crystal; symmetry; functional; remark; wavenumber of the most imaginary phonon mode [cm^-1]; phonon cut-off frequency ν_max [cm^-1]
Sr2YNbO6; Pn-3; r2SCAN; has imaginary modes; -77; 802